Simulation summary

crystal	symmetry	theory	result
As$_{2}$Na$_{2}$Si	Ibam, orthorhombic	DFT-r2SCAN	field gradient Vzz (Na) 1.15 ×10²¹ V/m²; field gradient's asymmetry (Na) 0.73; quadrupole coupling size (Na) 2.89 MHz; highest NQR line (Na) 1.57 MHz; field gradient Vzz (Si) -0.115 ×10²¹ V/m²; field gradient's asymmetry (Si) 0.56
ZnZr$_{3}$	Pmma, orthorhombic	DFT-r2SCAN	field gradient Vzz (Zn) -2.18 ×10²¹ V/m²; field gradient's asymmetry (Zn) 0.65; quadrupole coupling size (Zn) 6.43 MHz; highest NQR line (Zn) 1.80 MHz